| formula | symmetry | theory | formation energy [eV per atom] |
|---|---|---|---|
| SrGa3CmO7 | Cmm2, No. 35 | r2SCAN meta-GGA | -2.62 |